At the DFT-HSE06 level, PdRhAg (space group No. 10) shows a density of states within about 0.4 eV of the Fermi level of 0.780 states/eV per atom. At the DFT-PBEsol level, CuFe₅Se₈ (space group No. 216) (remark: doubtful) shows a density of states within about 0.4 eV of the Fermi level of 0.717 states/eV per atom, a spin polarisation near the Fermi level of -28.22 % and a largest spin moment on one atom of 1.019 μB. According to SOGGA, L12 MnPt₃ (space group No. 221) has a density of states within about 0.4 eV of the Fermi level of 0.843 states/eV per atom, a spin polarisation near the Fermi level of 39.94 % and a largest spin moment on one atom of 3.681 μB. Experiment gives MnPt3 (Pm-3m) an ordered moment of 3.6 μB (Cu3Au type, for Mn, 77 K, neutron diffraction and magnetization). According to DFT-PBEsol, FeCo₃Ru₄Ni₆ (space group No. 6) has a density of states within about 0.4 eV of the Fermi level of 1.352 states/eV per atom, a spin polarisation near the Fermi level of -4.00 % and a largest spin moment on one atom of 2.353 μB.